Computed values

formula; space group; method; remark; result
TaWRh4Ni2; Amm2, no. 38; PBEsol; -; "cell volume 213.5 Å³; number of atoms in the cell 16; volume per atom 13.34 Å³"
KSi8As3; P21/m; r²SCAN; -; "cell volume (Z = 2) 568.1 Å³; volume per atom 23.67 Å³"
Be2VN3; Cc, no. 9; r²SCAN; -; "cell volume 209.3 Å³; number of atoms in the cell 24; volume per atom 8.720 Å³"
AgVF6; C2/m, no. 12; r2SCANh; -; "cell volume (Z = 2) 231.5 Å³; volume per atom 14.47 Å³"
Sn2Si3Ge5; R3m, no. 160; LDA; -; "cell volume (hexagonal axes) 693.3 Å³; number of formula units Z 3; volume per atom 23.11 Å³"
FeRhIr4; Cmmm, no. 65; r²SCAN; -; "cell volume (12 atoms) 166.2 Å³; volume per atom 13.85 Å³"
LaScTa2O8; I-4, no. 82; PBE; -; "cell volume 306.9 Å³; number of atoms in the cell 24"
Co2AlGe2; P-3m1, no. 164; OFR2; -; "cell volume 65.82 Å³; number of formula units Z 1; volume per atom 13.16 Å³"
Cs2H6SnO6; R-3; LDA; -; "cell volume (hexagonal axes) 518.1 Å³; number of atoms in the cell 45"
PbCu3O2Se2; Fmm2, no. 42; PBEsol; -; "cell volume (32 atoms) 594.0 Å³; volume per atom 18.56 Å³"
RuCoAl2; I4/mmm; PET-OMat-S (machine-learned potential); -; cell volume (16 atoms) 202.5 Å³
Zr2CoAu; Amm2, no. 38; r²SCAN; -; "cell volume (Z = 2) 148.6 Å³; volume per atom 18.57 Å³"
WS2; P-6m2, no. 187; GFN1-xTB (tight binding); doubtful: it relaxed to a cell whose proportions differ from the given one's by over 8%; "cell volume 157.4 Å³; number of atoms in the cell 9"
Tl3MnReO8; Cm; PBE+U; -; "cell volume 490.4 Å³; number of atoms in the cell 26"
IrPd3B2; C2/m; r²SCAN; -; "cell volume 304.1 Å³; number of atoms in the cell 24; volume per atom 12.67 Å³"
Sb4Te3; C2/m, no. 12; rev-vdW-DF2; -; cell volume (Z = 2) 450.8 Å³
Ga7AlN4P4; P3m1, no. 156; r²SCAN; -; "cell volume 249.8 Å³; number of formula units Z 1"
CrPt5As; P4/mmm, no. 123; PBE; -; "cell volume 112.5 Å³; number of formula units Z 1; volume per atom 16.07 Å³"
NbRuIrCo; Pmmm, no. 47; mBEEF; -; "cell volume 53.69 Å³; number of formula units Z 1; volume per atom 13.42 Å³"
La10OSe14; I41/acd, no. 142; LDA; -; "cell volume 5046 Å³; number of atoms in the cell 200"
Ga2Al2NAsP2; Cm, no. 8; GFN1-xTB (tight binding); -; "cell volume 617.2 Å³; number of formula units Z 4; volume per atom 19.29 Å³"
RhBi2; P21/c, no. 14; PBEsol; -; cell volume (12 atoms) 291.1 Å³
GaBP2; P-4m2; RPBE+D3; -; "cell volume (4 atoms) 63.00 Å³; volume per atom 15.75 Å³"
cubic Li2S; -; PBEsol; -; "cell volume (12 atoms) 180.8 Å³; volume per atom 15.07 Å³"